{"formula": "crystalline Be on amorphous ZrO2 with 2 O/nm² between them", "xc": "r2SCAN", "remark": "a learned potential made the glass; this method failed its lab check", "effective work function [eV]": 3.847}
{"formula": "crystalline NbWC2 on amorphous HfO2", "xc": "r2SCAN", "remark": "a learned potential made the glass; this method failed its lab check", "effective work function [eV]": 4.042}
{"formula": "crystalline Hf3YN4 on amorphous Al2O3", "xc": "r2SCAN", "remark": "a learned potential made the glass; this method failed its lab check", "effective work function [eV]": 5.383}
{"formula": "RhTa deposited on HfO₂", "xc": "r2SCAN", "remark": "a learned potential made the glass; this method failed a lab check: effective work function on HfO₂", "effective work function [eV]": 3.96}